{"compound": "cerium promethium nitride (CePmN2)", "space_group": "No. 227", "method": "DFT (r2SCAN)", "remark": "4f moments left out; the magnetic order is undecided", "site magnetic moment (max.) [Bohr magnetons]": 0.47, "saturation magnetization [T]": 0.10, "absolute value of the spin polarization at E_F [%]": 62, "lowest energy among non-FM spin configurations, referenced to FM [meV per magnetic atom]": 4}
{"compound": "amorphous Ge0.46S0.54", "method": "r²SCAN+rVV10", "remark": "a learned potential made the glass; its conductivities tend to be high", "300 K min. thermal conductivity (Cahill-Pohl) [W/m·K]": 0.46, "high-temperature minimum thermal conductivity (Cahill model) [W/m·K]": 0.47, "longitudinal speed of sound [km s⁻¹]": 3.35, "shear wave velocity [km s⁻¹]": 1.88}
{"compound": "MnNiPtZn intermetallic", "space_group": "No. 119", "method": "DFT (r2SCAN)", "shear modulus [GPa]": 69.7, "E [GPa]": 184, "Poisson ratio (ν)": 0.32, "density ρ [g cm⁻³]": 11.8, "bulk modulus [GPa]": 172, "universal anisotropy index A^U": 1.1}
{"compound": "PuRb2Br4Cl2", "space_group": "No. 12", "method": "r²SCAN+U", "abs(C_Q) for Br [MHz]": 82.4, "highest Br NQR frequency [MHz]": 41.5, "V_zz at the Cl nucleus [×10²¹ V/m²]": 5.17, "asymmetry parameter of the electric field gradient at Cl": 0.36, "abs(C_Q) for Cl [MHz]": 10.2, "highest Cl NQR frequency [MHz]": 5.21}
{"compound": "CdCu2GeSe2S2", "space_group": "No. 5", "method": "DFT (r2SCAN)", "C11 [GPa]": 104, "C12 [GPa]": 59.5, "C13 [GPa]": 44.7, "C22 [GPa]": 95.0, "C23 [GPa]": 61.1, "C33 [GPa]": 106}
{"compound": "CmSI", "space_group": "No. 166", "method": "r²SCAN+rVV10", "m_e* in the ab plane [m0]": 4.2}
{"compound": "Na3TmI6", "space_group": "C2", "method": "r²SCAN+rVV10", "n-type DOS effective mass [m0]": 2.4, "N_c at 300 K [cm^-3]": 9.6e+19, "gap to the next-higher conduction band [eV]": 0.09, "valence-band hole effective mass [m0]": 1.7, "DOS effective mass m*_DOS (holes) [m0]": 2.8, "N_V (300 K) [cm^-3]": 1.2e+20}
{"compound": "LuAlNb2O8", "space_group": "Cm", "method": "DFT (PBEsol)", "mean atomic volume [Å^3/atom]": 13.3}